First-principles data

With HSE06, we obtain for AlAs₂Ba₄InSn₂ in Pm (remark: doubtful: it includes the strain energy of another functional's geometry) an enthalpy of mixing ΔH_mix from the P21/m end members Ba₂AlSnAs and Ba₂InSnAs of 3.870 meV atom⁻¹.